DFT results

| Compound | Symmetry | Case | Method | Result |
|---|---|---|---|---|
| TiS3 | P21/m | neutral S vacancy, site 2e at 0.03 0.25 0.82, S-rich | r²SCAN+rVV10 | formation energy before geometry optimization 1.18 eV; ΔM_net 0.0 Bohr magnetons |
| YRh2B2C | I4/mmm, #139 | V_Rh^{0}, Rh-rich limit | DFT (r2SCAN) | formation energy before geometry optimization 2.28 eV; ΔM_net 0.0 Bohr magnetons |
| TiNbN2 | P4/mmm, #123 | V_N^{0}, 1b lattice site, (x, y, z) = (0, 0, 0.5), N-rich chemical potential limit | DFT (r2SCAN) | formation energy before geometry optimization 2.05 eV; ΔM_net 0.0 Bohr magnetons |
| Sr2Pd4CuSb3 | P-4m2 | neutral Cu vacancy, Cu-rich | DFT (r2SCAN) | formation energy before geometry optimization 0.17 eV; ΔM_net 0.0 Bohr magnetons |
| CuZn2InSe4 | I-42m, #121 | V_Se^{0}, Se-rich limit | DFT (r2SCAN) | formation energy before geometry optimization 3.98 eV; ΔM_net 0.0 Bohr magnetons |
| Rb2KHoF6 | P2_1/c, #14 | V_F^{0}, 4e (0.27, 0.74, 0.45), F-rich environment | DFT (r2SCAN) | formation energy before geometry optimization 6.78 eV; change in total magnetization ΔM (4f moments not counted) 1 Bohr magnetons |
| Ca4BiO(PO4)3 | P21/m | neutral P vacancy, site 2e at 0.03 0.25 0.9, P-rich | DFT (r2SCAN) | formation energy before geometry optimization 16.54 eV; ΔM_net 1 Bohr magnetons |
| ScPdPtGa | F-43m | neutral Sc vacancy, Sc-rich | DFT (r2SCAN) | formation energy before geometry optimization 3.55 eV; ΔM_net 0.0 Bohr magnetons |
| Sr5(BO3)3F | Pnma, #62 | V_Sr^{0}, under strontium-rich conditions, 8d position at fractional coordinates 0.03, 0.61, 0.25 | DFT (r2SCAN) | formation energy before geometry optimization 10.53 eV |
| Li8TaNb7O24 | R3 | neutral O vacancy, site 9b at 0.02 0.17 0.22, O-rich | DFT (r2SCAN) | formation energy before geometry optimization 6.61 eV; ΔM_net 0.0 Bohr magnetons |
| bismuth-II | - | V_Bi^{0}, Bi-rich limit | r²SCAN+rVV10 | formation energy before geometry optimization 1.14 eV |
| B20 cobalt monosilicide | - | V_Si^{0}, Si-rich limit | DFT (r2SCAN) | formation energy before geometry optimization 2.60 eV |
| wurtz-stannite Cu2MnSiSe4 | - | V_Cu^{0}, Cu-rich limit | DFT (r2SCAN) | formation energy before geometry optimization 0.42 eV |
| CaZnSi3O8 | P-1, #2 | V_O^{0}, 2i site at (0.27, 0.84, 0.35), O-rich conditions | DFT (r2SCAN) | formation energy before geometry optimization 5.87 eV; ΔM_net 0.0 Bohr magnetons |
| CuGa2O(SeO3)3 | Pmna | neutral Cu vacancy, Cu-rich | DFT (r2SCAN) | formation energy before geometry optimization 3.79 eV |
| Ruddlesden–Popper bilayer strontium ruthenate | Ccce, #68 | V_O^{0}, 16i site at (0.21, 0.15, 0.04), O-rich conditions | DFT (r2SCAN) | formation energy before geometry optimization 4.33 eV; ΔM_net 0.0 Bohr magnetons |
| Sc7SiS5 | Cmcm, #63 | V_Si^{0}, Si-rich limit | DFT (r2SCAN) | formation energy before geometry optimization 3.07 eV |
| Mg2Rh5ZnB2 | P4/mbm, #127 | V_Rh^{0}, 8j site at (0.07, 0.22, 0.5), Rh-rich conditions | DFT (r2SCAN) | formation energy before geometry optimization 2.30 eV; ΔM_net 0.0 Bohr magnetons |
| LaPdIn4 | Cmcm, #63 | V_La^{0}, La-rich limit | DFT (r2SCAN) | formation energy before geometry optimization 3.29 eV; ΔM_net 0.0 Bohr magnetons |
| Gd7RuI12 | R-3, #148 | V_Gd^{0}, Wyckoff 3a, (x, y, z) = (0, 0, 0), Gd-rich chemical potentials | r²SCAN+rVV10 | formation energy before geometry optimization 0.80 eV; ΔM_net 6.1 Bohr magnetons |
| PtS | P42/mmc | neutral S vacancy, S-rich | DFT (r2SCAN) | formation energy before geometry optimization 4.10 eV; ΔM_net 0.0 Bohr magnetons |
| barium tetratitanate (BaTi4O9) | Pmmn, #59 | V_O^{0}, 4e (0.25, 0.1, 0.76), O-rich environment | DFT (r2SCAN) | formation energy before geometry optimization 5.81 eV; ΔM_net 0.0 Bohr magnetons |